Computed values

When arsenopyrite-type RuAsS is calculated with SevenNet-l3i5 (machine-learned potential), the unit cell volume (Z = 4) is 198.9 Å³ and the volume per atom is 16.57 Å³.